According to r²SCAN, the PdSn intermetallic has a ΔV/V on formation from the elements of -8.48 %, a formation energy relative to the pure elements of -110.94 kJ/mol and an E_hull (compound itself excluded from the hull) of -14.68 kJ/mol.